With r2SCAN+rVV10, we obtain for BaAuAs (space group P63/mmc) a n(Ba 5p) per atom summed over filled states of 6.0, a centroid of the occupied Ba 5p PDOS (EF = 0) of -13.96 eV, a n(Au 5d) per atom summed over filled states of 9.7, a centroid of the occupied Au 5d PDOS (EF = 0) of -5.06 eV, a n(As 4s) per atom summed over filled states of 1.8 and a centroid of the occupied As 4s PDOS (EF = 0) of -11.11 eV. With r2SCAN+U, we obtain for a (010)-oriented Na2CoGeO4 surface (space group Pc) (O termination above NaCo, O and O) a displacement of surface oxygen atoms away from the middle of the slab of -0.07 Å. Calculations on RbMnP (space group P4/nmm) with PET-OMat-S (machine-learned potential) yield an average volume per atom of 28.4 Å³/atom. Calculations on SnBiSb2 (space group R-3m) with r2SCAN+rVV10 yield a Re(ε) at 633 nm of -41 and an imaginary part of the dielectric function at 633 nm of 13. With MACE-MPA-0 (machine-learned potential), we obtain for a (100)-oriented HfNiSi3 surface (space group Cmmm) (film thickness 5.8 Å) a γ_surf of 1.54 J m-2. With r²SCAN, we obtain for Zr4RuN2 (space group Cmcm) an imaginary part of the interband dielectric function at 0.5 eV of 48, an imaginary part of the interband dielectric function at 0.75 eV of 41, an imaginary part of the interband dielectric function at 1 eV of 34, an imaginary part of the interband dielectric function at 1.25 eV of 29, an imaginary part of the interband dielectric function at 1.5 eV of 28 and an imaginary part of the interband dielectric function at 2 eV of 17. Calculations on HfNb3Sn2C2 (space group P3m1) with r²SCAN yield a reflectance at a wavelength of 450 nm of 47 %, a reflectance at a wavelength of 550 nm of 47 %, a reflectance at a wavelength of 633 nm of 50 % and a reflectance at a wavelength of 650 nm of 51 %. Calculations on Pt (110) on a Sr2Ta2O7 (010) substrate with r2SCAN+rVV10 yield a minimum interfacial distance of 2.22 Å and an interfacial dipole of 1.70 eV. Calculations on strontium tetrachloroaluminate (space group I41/acd) with r2SCAN+rVV10 yield a CBM effective mass of 0.46 m_0. Calculations on Y2Zn3Ge (space group Fmmm) with r²SCAN yield an imaginary part of the interband dielectric function at 3 eV of 12 and an imaginary part of the interband dielectric function at 5 eV of 9.5. With r²SCAN, we obtain for LaAg2Sn2 (space group I4/mmm) an average volume per atom of 24.7 Å³/atom. With r2SCAN+rVV10, we obtain for C4H6O2N2 (space group P21/c) a shear modulus μ of 10.4 GPa, an elastic modulus of 27.1 GPa, a Poisson's ratio σ of 0.30, a density of 1.72 g/cm3, a bulk modulus (K) of 20.3 GPa and a universal anisotropy factor AU of 3.5. With HSE06, we obtain for VMo2 (space group C2/m) a lowest ω_opt(Γ) (< 0 if imaginary) of 194.9 cm^-1. Calculations on MgTiRhAl (space group F-43m) with PBEsol+DMFT yield a largest lasting magnetic moment of any d shell in the paramagnetic regime of 0.052 Bohr magnetons and a largest instantaneous d-electron local moment of 1.663 Bohr magnetons. With SevenNet-l3i5 (machine-learned potential), we obtain for Zr2CdAl (space group P4/mmm) an E_f of -0.38 eV/atom. With r2SCAN+rVV10, we obtain for C20H20Cl2N4PtS4 (space group P-1) a shear modulus μ of 4.2 GPa, an elastic modulus of 11.3 GPa, a Poisson's ratio σ of 0.34, a density of 1.99 g/cm3, a bulk modulus (K) of 11.4 GPa and a universal anisotropy factor AU of 6.9.